{"formula": "GaNiRh2Sc4", "sg": "R-3m", "xc": "r²SCAN", "near-Fermi-level density of states (DOS, window half-width ≈ 0.4 eV) [states/eV per atom]": 0.550}